First-principles data

Q: What does DFT (r2SCAN) give for CaCuN (space group Pmmm)?
A: The cell volume V is 136.9 Å³, the number of atoms in the cell is 9 and the volume per atom is 15.21 Å³.

Task: estimate the DFT-PBE result for lanthanum indate (LaInO₃) (space group #167).
Answer: cell volume V (hexagonal axes, 30 atoms) 440.2 Å³

Task: estimate the optB86b-vdW result for cuprous bromide-IV.
Answer: cell volume V 86.36 Å³ and number of atoms in the cell 4

Task: estimate the DFT (LDA) result for TaRhCoPt (space group #47).
Answer: cell volume V 53.87 Å³ and number of formula units Z 1